compound  space group  functional  remark  result
monoclinic Ba2H3N3Sr4  No. 12  HSE06 hybrid DFT  -  cell volume V (Z = 2) 497.1 Å³
cubic CuFeO6Sr2  No. 225  r2SCAN+U  -  cell volume V 452.4 Å³; number of formula units Z 4
hexagonal Al3PdTa2  No. 194  EAM (force field)  doubtful: it relaxed to a cell whose proportions differ from the given one's by over 8%  cell volume V 202.9 Å³; number of atoms in the cell 12
tetragonal Al2CuLiTe4  No. 82  optB86b-vdW  -  cell volume V 456.8 Å³; number of formula units Z 2
tetragonal HfO6SnSr2  No. 87  DFT (PBEsol)  -  cell volume V 267.7 Å³; number of formula units Z 2
rhombohedral BiLi2NbO6  No. 146  AM05  -  cell volume V (hexagonal axes, 30 atoms) 364.8 Å³
cubic AsAuF6  No. 225  DFT-LDA  -  cell volume V (32 atoms) 544.1 Å³
cubic Cd3O4Zn  No. 215  r2SCAN meta-GGA  -  cell volume V (8 atoms) 121.5 Å³
tetragonal Ni8W  No. 139  DFT (PBEsol)  -  cell volume V 195.4 Å³; number of atoms in the cell 18
rhombohedral CuTi  No. 166  EAM (force field)  doubtful: it relaxed to a cell whose proportions differ from the given one's by over 8%  cell volume V (hexagonal axes) 90.15 Å³; number of formula units Z 3
triclinic O7Si2Ti2  No. 2  r2SCAN+U  -  cell volume V (Z = 1) 122.0 Å³
BaSrRh6Zn4  P6/mmm  BEEF-vdW  -  cell volume V (12 atoms) 224.4 Å³
wurtzite cadmium(II) telluride  No. 186  SevenNet-l3i5 (machine-learned potential)  -  cell volume V (Z = 2) 145.6 Å³
orthorhombic C7Mo2Sc5  No. 71  r2SCAN meta-GGA  -  cell volume V 324.8 Å³; number of formula units Z 2
Fr2RbCrF6  Fm-3m  r2SCAN+U  -  cell volume V 794.0 Å³; number of formula units Z 4
tetragonal BaP2Ru2  No. 139  r2SCAN+rVV10  -  cell volume V 196.5 Å³; number of formula units Z 2
orthorhombic FHLa2S2  No. 40  r2SCAN meta-GGA  -  cell volume V 910.0 Å³; number of formula units Z 8
tetragonal Sc4ZnZr  No. 123  r2SCAN+D3(BJ)-ATM  -  cell volume V 133.7 Å³; number of atoms in the cell 6; volume per atom 22.29 Å³
tetragonal AlIn5Rb4  No. 107  HSE06 hybrid DFT  -  cell volume V 755.4 Å³; number of atoms in the cell 20
ZrTiAs2  P-3m1  r2SCAN meta-GGA  -  cell volume V 151.1 Å³; number of formula units Z 2
monoclinic Mo5N6W  No. 12  DFT (PBE)  -  cell volume V 242.6 Å³; number of atoms in the cell 24
Co  Fm-3m  LAK  -  cell volume V (4 atoms) 46.24 Å³
tetragonal zinc silicon diphosphide (ZnSiP2)  No. 115  B3LYP  -  cell volume V (4 atoms) 78.84 Å³
ScTaC2  R-3m  PET-OMAD-S (machine-learned potential)  -  cell volume V (hexagonal axes) 137.3 Å³; number of formula units Z 3
monoclinic CsF9O2W2  No. 13  r2SCAN meta-GGA  -  cell volume V (Z = 2) 471.5 Å³
orthorhombic As3Ga4InP2  No. 44  GFN1-xTB (tight binding)  -  cell volume V (20 atoms) 472.3 Å³; volume per atom 23.62 Å³
trigonal barium dibromide (BaBr2)  No. 164  r2SCAN+rVV10  -  cell volume V 123.2 Å³; number of atoms in the cell 3
Heusler Co2MnSn  -  optB88-vdW  -  cell volume V (Z = 4) 213.4 Å³; volume per atom 13.34 Å³
cubic F6PdRb2  No. 225  r2SCAN meta-GGA  -  cell volume V 617.6 Å³; number of formula units Z 4; volume per atom 17.16 Å³
monoclinic Ni2Y2Zn3  No. 12  r2SCAN meta-GGA  -  cell volume V (14 atoms) 239.5 Å³
CoPt2Ni2  Imm2  EAM (force field)  -  cell volume V 124.0 Å³; number of atoms in the cell 10
monoclinic Pb2SeSnTe2  No. 8  SG4  -  cell volume V 366.8 Å³; number of formula units Z 2